Calculated properties

According to r2SCANh, Ag8AlRh7S16 [C2/m] has a cell volume V of 1232 Å³, a number of atoms in the cell of 64 and a volume per atom of 19.25 Å³.